LiBaP in P-6m2 by r²SCAN => volume of the unit cell 76.29 Å³, number of atoms in the cell 3, volume per atom 25.43 Å³
ordered Sn<sub>0.0625</sub>Ge<sub>0.0625</sub>Si<sub>0.875</sub> in P-42m by MACE-MPA-0 (machine-learned potential) => volume of the unit cell 343.7 Å³, number of atoms in the cell 16
ZrTiSi<sub>4</sub> in P-1 by GGA-PBEsol => volume of the unit cell 182.4 Å³, number of formula units Z 2
rock-salt magnesium sulphide in Fm-3m by GGA-PBEsol => volume of the unit cell 139.2 Å³, number of formula units Z 4, volume per atom 17.39 Å³
Cs<sub>2</sub>KGdF<sub>6</sub> in I4/m by r²SCAN => volume of the unit cell (20 atoms) 428.6 Å³
barium diiodide in Fm-3m by r2SCAN+rVV10 => volume of the unit cell 560.6 Å³, number of formula units Z 4
La<sub>2</sub>InGe<sub>3</sub>Al<sub>4</sub> in Amm2 by r²SCAN => volume of the unit cell (20 atoms) 429.9 Å³, volume per atom 21.50 Å³
TiTa<sub>2</sub>Ru<sub>3</sub> in P4/mmm by PET-OMat-S (machine-learned potential) => volume of the unit cell 93.02 Å³, number of formula units Z 1
ordered BaZr<sub>0.5</sub>Ti<sub>0.5</sub>O<sub>3</sub> in Fm-3m by GGA-PBEsol => volume of the unit cell (40 atoms) 540.7 Å³, volume per atom 13.52 Å³
LaCu<sub>2</sub>Ga<sub>2</sub> in I4/mmm by PET-OMat-S (machine-learned potential) => volume of the unit cell (Z = 2) 187.2 Å³, volume per atom 18.72 Å³
Fe in Fm-3m by SevenNet-l3i5 (machine-learned potential) => volume of the unit cell 42.63 Å³, number of atoms in the cell 4
LaIr2O6 in P-31m by GGA-PBEsol => volume of the unit cell (Z = 1) 120.6 Å³
RuAl<sub>2</sub> in Cmcm by HSE => volume of the unit cell (Z = 4) 163.8 Å³
Mg<sub>5</sub>Ta<sub>4</sub> in I4/mmm by SG4 => volume of the unit cell 350.5 Å³, number of atoms in the cell 18
TlTiSe<sub>2</sub> in C2/c by GGA-PBEsol => volume of the unit cell (16 atoms) 442.5 Å³
Ca2Pd2Cd in Immm by r²SCAN => volume of the unit cell (Z = 2) 226.4 Å³
HoCuS<sub>2</sub> in P3m1 by r2SCAN+rVV10 => volume of the unit cell 78.96 Å³, number of atoms in the cell 4, volume per atom 19.74 Å³
Sc<sub>6</sub>PtSe<sub>5</sub> in C2/m by GGA-PBEsol => volume of the unit cell 475.4 Å³, number of atoms in the cell 24
KRh2Se4 in P2/m by r2SCAN+rVV10 => volume of the unit cell 175.8 Å³, number of atoms in the cell 7
tetratantalum hafnium pentacarbide in I4/m by GGA-PBE => volume of the unit cell 228.6 Å³, number of atoms in the cell 20
Nd3Cu4Ge4 in Immm by r²SCAN => volume of the unit cell 412.9 Å³, number of atoms in the cell 22
Ba<sub>3</sub>ZrHf<sub>2</sub>O<sub>9</sub> in P-3m1 by r²SCAN => volume of the unit cell 220.1 Å³, number of formula units Z 1
Eu<sub>7</sub>Co<sub>4</sub>InGa<sub>12</sub> in P4/m by PBE+U => volume of the unit cell 528.2 Å³, number of formula units Z 1, volume per atom 22.01 Å³
HfSnS3Se in Imm2 by r²SCAN => volume of the unit cell (24 atoms) 587.8 Å³, volume per atom 24.49 Å³